Simulation summary

* Cd2ZnSe2S (space group Cmc21): Boltzmann equation in the hybrid HSE06 share of the lattice thermal conductivity that is tunnelling between modes at 300 K by the Boltzmann equation in HSE06 1.54 %, ratio of the best direction's lattice thermal conductivity to the worst's at 300 K by the Boltzmann equation in HSE06 1.09, lattice thermal conductivity in its worst direction at 300 K by the Boltzmann equation in HSE06 5.89 W/(m K), mean width of the phonons, as a share of their frequency, at 300 K by the Boltzmann equation in HSE06 1.87 %, mean lattice thermal conductivity in HSE06 at 300 K 6.21 W/(m K)
* P63/mmc Be(0001) on P4/nmm SnO(001): r2SCAN+rVV10 shortest distance across 2.50 Å, interface dipole 1.60 eV
* Ba2 Cu2 O3 (space group C2/m, #12): r²SCAN mean on site force constant (Ba) 96 N/m, mean on site force constant (Cu) 208 N/m, mean on site force constant (O) 167 N/m
* Al4 P6 S18 (space group C2, #5), arsenic dopant on a sulfur site (As_S), multiplicity 4, Wyckoff letter c, fractional position 0.08, 0.18, 0.23: r2SCAN+rVV10 with HSE06 band edges transition level above valence band (+1/0) 1.11 eV, transition level below conduction band (+1/0) 2.10 eV, transition level above valence band (0/-1) 1.28 eV, transition level below conduction band (0/-1) 1.93 eV
* La3 Pd7 Sb4 (space group C2/m, #12): r²SCAN states at the Fermi level 0.48 per eV per atom
* Au5 In2 (space group C2/c, #15), (0 0 1) surface plane, film 3.8 angstroms in thickness: HISS work function 3.88 eV
* Cd1 Ni1 (space group Pnma, #62): LDA density of states within about 0.2 eV of the Fermi level 0.627 states/eV per atom
* Hf1 O3 V1 (space group R3c, #161), double counting: following, bands: r2scan, kelvin: 600: r2SCAN+DMFT at 600 K, paramagnetic gap of the paramagnet by DMFT 2.8 eV, paramagnet's largest lasting local moment along one axis by DMFT 2.88 μB, largest instantaneous local moment along one axis by DMFT 2.97 μB
* Al2 Ca1 Ga1 Si1 (space group I4mm, #107), using the BaAl₂GaSi cell parameters: LDA+U density of states within about 0.2 eV of the Fermi level 0.400 states/eV per atom
* Er1 Pd3 S4 (space group Pm-3n, #223): HSE (remark: 4f levels left out) calculated band gap 0.00 eV
* Rh3 Ru3 V2 (space group Pmmm, #47): r²SCAN electrons per atom (filled shells, V 3d) 3.8, band centre from the Fermi level (filled shells, V 3d) -2.18 eV, electrons per atom (filled shells, Ru 4d) 7.2, band centre from the Fermi level (filled shells, Ru 4d) -2.84 eV, electrons per atom (filled shells, Rh 4d) 8.2, band centre from the Fermi level (filled shells, Rh 4d) -3.20 eV
* trigonal barium silicide: PET-OMAD-S (machine-learned potential) shear modulus (Hill average) 33.58 GPa, Young's modulus (Hill average) 82.90 GPa, elastic constant C11 105.9 GPa, elastic constant C12 36.41 GPa, elastic constant C13 32.99 GPa, elastic constant C33 65.35 GPa
* MoB2O6 (space group C2): HSE calculated band gap 4.19 eV
* chromic sulphate (space group R-3, #148): r2SCAN+U highest phonon frequency 1290 cm-1, highest longitudinal phonon frequency at gamma 1285 cm-1, mean phonon frequency 534 cm-1, Debye temperature of the mean phonon frequency 1025 K, widest phonon gap 360 cm-1, zero point energy 99.4 meV/atom
* La6CuAuAl6Si4 (space group P-62m): rMGGAC density of states within about 0.4 eV of the Fermi level 0.420 states/eV per atom
* Ni3In2 (space group P-3m1), on the lattice of Au3In2: PBEsol+SOC density of states within about 0.2 eV of the Fermi level 1.263 states/eV per atom, largest spin moment on one atom 0.425 μB, largest orbital moment on one atom, in size 0.086 μB
* Yb4AgPt3Sb4 (space group P-43m): PET-OMat-S (machine-learned potential) transverse speed of sound in a polycrystal 1.832 km/s, elastic Debye temperature 212.3 K
* hafnium oxyphosphate (space group Cmce, #64), electrons: r2SCAN + SOC Seebeck coefficient at 900 K (doping 1e+18 per cm³) -766 μV/K, Seebeck coefficient at 900 K (doping 1e+19 per cm³) -568 μV/K, Seebeck coefficient at 900 K (doping 1e+20 per cm³) -369 μV/K, Seebeck coefficient at 900 K (doping 1e+21 per cm³) -167 μV/K
* Ca1 I8 K6 (space group Fm-3m, #225): r2SCAN+rVV10 shifted to the HSE06 gap onset of direct absorption at 10 per μm 5.68 eV, direct absorption at 589 nm 0.00 per μm, efficiency of an ideal solar cell 0.5 μm thick by direct absorption 0.0 %
* Ba2 F10 Mg3 (space group C2/m, #12), potassium dopant on a barium site (K_Ba), Wyckoff 4i, at 0.11 0 0.72 in direct coordinates: r2SCAN with HSE06 band edges (remark: further charges may be stable) unpaired electrons (charge 0) 1, unpaired electrons (charge -1) 0.00
* Li3 Ni1 O8 P2 (space group C2/m, #12): r2SCAN+U field gradient Vzz (Ni) -0.98 ×10²¹ V/m², field gradient's asymmetry (Ni) 0.96, quadrupole coupling size (Ni) 3.84 MHz, highest NQR line (Ni) 2.19 MHz, field gradient Vzz (P) -1.53 ×10²¹ V/m², field gradient's asymmetry (P) 0.10
* Ag2 Ca1 Sr1 (space group Pmma, #51): GGA-PBEsol density of states within about 0.4 eV of the Fermi level 0.561 states/eV per atom
* O11 P2 W2 (space group Pnma, #62), hydrogen interstitial (Hᵢ), defect formation energy minimized over growth conditions: r2SCAN with HSE06 band edges (remark: further charges may be stable) formation energy with Fermi level at valence band top (charge +1) -2.82 eV, formation energy with Fermi level at valence band top (charge 0) 0.26 eV
* Ce1 La1 Mo2 O8 (space group I-4, #82): r2SCAN+U calculated least direct gap 0.77 eV